Calculated properties

With r²SCAN+rVV10, we obtain for LaCuOTe (P4/nmm) a crystal density of 7.15 g/cm³, an energy relative to competing phases of 5 meV per atom and a cohesion energy of 5.53 eV atom⁻¹.

Calculations on WIrP (tungsten iridium phosphide) (P-62m) (spin polarisation off) with r²SCAN yield a G of 134 GPa and a modulus of elasticity of 347 GPa.